Computed values

crystal; symmetry; theory; result
chalcopyrite cadmium tin arsenide; -; PET-OMAD-S+D3(BJ) (machine-learned potential); "conventional cell volume 433.3 Å³; number of atoms in the cell 16"
Cr3MoO12; P4; DFT (PBE); conventional cell volume (16 atoms) 231.9 Å³
Mg4 Se1 Te4 Zn1; Cm, no. 8; PET-MAD-S 1.6 (machine-learned potential); "conventional cell volume 621.3 Å³; number of atoms in the cell 20"
Ge3 Pt4 Si1; Pm, no. 6; DFT (r2SCAN); "conventional cell volume 128.9 Å³; number of formula units Z 1"
K3 La4 Na1 O8; R3m, no. 160; DFT (r2SCAN); "conventional cell volume (hexagonal axes) 883.2 Å³; number of formula units Z 3"
AuP3; Pmmn; DFT (r2SCAN); "conventional cell volume 155.1 Å³; number of atoms in the cell 8"
InAl3P2As2; Cmm2; DFT (r2SCAN); "conventional cell volume 366.2 Å³; number of formula units Z 2"
Al3 Lu4 Os9 Y2; R-3m, no. 166; DFT (r2SCAN); conventional cell volume (hexagonal axes, 54 atoms) 950.4 Å³
Ba2 N1 Nb5 O11 V3; Amm2, no. 38; DFT (r2SCAN); "conventional cell volume 542.5 Å³; number of atoms in the cell 44; volume per atom 12.33 Å³"
At1 Ba4 Cl3 H4; I4mm, no. 107; DFT (r2SCAN); conventional cell volume (24 atoms) 617.3 Å³
Cu1 Pd1 Zn2; Fm-3m, no. 225; DFT (PBE); conventional cell volume (16 atoms) 221.4 Å³
Ga2 Mo1; P6_222, no. 180; DFT (PBEsol); "conventional cell volume 313.8 Å³; number of atoms in the cell 18"